DFT results

crystal, space group, theory, result
Li₄RuH₆, "R-3c, rhombohedral", DFT (r2SCAN), highest lattice vibrational frequency 1846 cm^-1; mean phonon frequency 697 cm^-1; equivalent Debye temperature for the first phonon frequency moment 1336 K; width of the widest forbidden frequency range between phonon bands 588 cm^-1; ZPVE 129.5 meV atom⁻¹; specific heat capacity at constant volume c_V (T = 298 K) 1.09 kJ/(kg K)
InO(OH), Pmn21, DFT (r2SCAN), highest lattice vibrational frequency 2818 cm^-1; highest zone-center longitudinal optical phonon frequency 2818 cm^-1; mean phonon frequency 664 cm^-1; equivalent Debye temperature for the first phonon frequency moment 1275 K; width of the widest forbidden frequency range between phonon bands 1334 cm^-1; ZPVE 123.6 meV atom⁻¹